First-principles data

- Ni2AuGa2 (space group P4/mbm): r2SCAN field gradient Vzz (Ni) -0.67 ×10²¹ V/m², field gradient's asymmetry (Ni) 0.82, quadrupole coupling size (Ni) 2.63 MHz, highest NQR line (Ni) 1.46 MHz, field gradient Vzz (Ga) -7.02 ×10²¹ V/m², field gradient's asymmetry (Ga) 0.91
- ZrNBr on phosphorene: r2SCAN+rVV10 binding energy 15.41 meV/Å², spacing 3.514 Å, interface dipole -0.088 eV
- BiInTe (space group Pnma): r2SCAN volume 36.2 Å³ per atom
- CuIn5Se8 (space group P-42m), bands: hse06, direction: fastest, kelvin: 300, field: 20, length: 50: ensemble Monte Carlo (on r2SCAN's valleys corrected by HSE06) maximum drift velocity of electrons 1.51 10⁷ cm/s, field at which electrons reach 90% of their maximum velocity 15 kV/cm, field at the electrons' peak velocity 19 kV/cm, fall of the electrons' velocity between the field of its maximum and twice that field 27 %, drift velocity of electrons at 20 kV/cm 1.50 10⁷ cm/s, mean energy of electrons at 20 kV/cm 0.297 eV
- LaZn3 (space group Cmcm): r2SCAN bulk modulus 63 GPa
- AgMgCrF6 (space group P-31c): r2SCAN+U Curie temperature 0.82 K, mean field temperature 1.1 K, Curie Weiss temperature 1.1 K, magnon bandwidth 0.26 meV, spin wave stiffness 0.84 meV Å², exchange stiffness 0.01 pJ/m
- PdAlO2 (space group P63/mmc): PBEsol (remark: without LO-TO splitting) highest zone-center phonon 775 cm⁻¹
- Sr2NiMoO6(101) surface (space group I4/m), outermost layer a half layer of Ni, subsurface O: r2SCAN+U outer atoms move out from slab middle (Ni) -0.50 Å
- AgPtCuAl5 (space group Cmcm): MS-B86bl density of states within about 0.4 eV of the Fermi level 0.360 states/eV per atom
- KZn(HPO4)(H2PO4)·H2O (space group P-1): HSE06 calculated least direct gap 6.52 eV, calculated band gap with spin-orbit coupling 6.52 eV
- Ti2Pt2SnSi (space group Pm), Sn vacancy, site 1b at 0.37 0.5 0.62: r2SCAN with HSE06 band edges (remark: further charges may be stable) zero phonon line (hole capture at charge -1) 0.76 eV, relaxation energy (hole capture at charge -1) 0.12 eV, mean phonon energy (hole capture at charge -1) 22 meV, lower bound on the Huang Rhys factor (hole capture at charge -1) 5.4, classical barrier to nonradiative capture (hole capture at charge -1) 0.86 eV, emission peak if radiative (hole capture at charge -1) 0.64 eV
- P-3m1 Ta2C(01-11)/I-42d SiO2(100): r2SCAN+rVV10 shortest distance across 1.91 Å
- Sc2Co2Zn (space group C2/c): r2SCAN field gradient Vzz (Sc) 2.69 ×10²¹ V/m², field gradient's asymmetry (Sc) 0.53, quadrupole coupling size (Sc) 14.3 MHz, highest NQR line (Sc) 2.98 MHz, field gradient Vzz (Co) -1.88 ×10²¹ V/m², field gradient's asymmetry (Co) 0.44
- Mg2Au2Al (space group C2/m): HSE06 density of states within about 0.4 eV of the Fermi level 0.252 states/eV per atom, highest zone-centre vibration of the computed cell 353.1 cm⁻¹
- LaAu5Ga3 (space group Cmcm): r2SCAN permittivity at 633 nm (ε1) -8.5, permittivity at 633 nm (ε2) 19
- InGa3O6 (space group P-1): r2SCAN shifted to the HSE06 gap refractive index at long wavelengths 1.88, electronic permittivity 3.53, refractive index at 589 nm 1.91, birefringence at long wavelengths 0.039, birefringence at 589 nm 0.036, Abbe number 35